Simulation summary

We ran DFT (r2SCAN) on Ca3Au2Zn4 (C2/m) and found that its E_f is -0.52 eV/atom.

When the samarium chromium oxide SmCrO3 (Pnma) is calculated with vdW-DF3-opt2, the E_f is -2.99 eV/atom.

We ran DFT (r2SCAN) on Ga6As4O15 (P-1) and found that its E_f is -1.71 eV/atom.

We ran SOGGA11 on the copper tungsten sulfide Cu2WS5 (C2/m) (remark: doubtful: it includes the strain energy of another functional's geometry) and found that its E_f is -0.03 eV/atom.

When Li3ClI2 (Imm2) is calculated with hybrid DFT (HSE06) (remark: doubtful: it includes the strain energy of another functional's geometry), the E_f is -1.58 eV/atom.

We ran DFT (r2SCAN) on the Mg-Pd-Bi compound MgPd12Bi3 (P4/mmm) and found that its E_f is -0.31 eV/atom.

We ran DFT (r2SCAN) on the thallium iridium fluoride Tl3IrF6 (Immm) and found that its E_f is -1.81 eV/atom.

We ran r²SCAN+rVV10 on the cesium cadmium zinc sulfide Cs2CdZn2S4 (C2/m) and found that its E_f is -1.12 eV/atom.

We ran DFT (r2SCAN) on the Mg-Fe-Pt compound Mg3FePt12 (P4/mmm) and found that its E_f is -0.55 eV/atom.

We ran DFT-PBEsol on Ca3SiO (Imma) and found that its E_f is -1.55 eV/atom.

We ran DFT (r2SCAN) on CrScFeYN4 (C2/m) and found that its E_f is -1.24 eV/atom.

We ran DFT (r2SCAN) on the Ti-Fe-Pd compound TiFe2Pd9 (P4/mmm) and found that its E_f is -0.32 eV/atom.